First-principles data

According to MACE-MPA-0 (machine-learned potential), Nb_Hf (15-fold site) in Hf3Se (Cmcm) (substitution level 1/18) has a ΔE_sub of 0.57 eV.